Computed values

We ran r²SCAN+rVV10 on hexagonal Zr(0001) on top of rhombohedral KErTe2(0001) (remark: this method failed a lab check: work of separation) and found that its ideal work of separation is 0.31 J/m2.

When a Be-on-In substitution complexed with a Be-on-In substitution in InP is calculated with DFT (r2SCAN), the pairing energy for (Be_In-Be_In)⁻² formed from Be_In⁻¹ + Be_In⁻¹ (> 0 is attractive) is -0.38 eV.